Simulation summary

When hexagonal AlN(10-10)/bcc W(100) is calculated with r²SCAN+rVV10 (remark: this method missed its lab check), the static permittivity of the film along the normal is 7.88. When trigonal SiO2(10-10)/bcc Mo(110) is calculated with r²SCAN+rVV10 (remark: this method missed its lab check), the static permittivity of the film along the normal is 4.59. We ran r²SCAN+rVV10 on Fm-3m MgO(100) on Fm-3m Rh(100) (remark: this method missed its lab check) and found that its static permittivity of the film along the normal is 9.81.